formula & space group & case & theory & calculated energy gap at the surface [eV] \\
\hline
monoclinic antimony telluride (Sb2Te3) & C2/m, No. 12 & (10-1) surface, terminated by Te over Sb & r2SCAN+rVV10 & 0.33 \\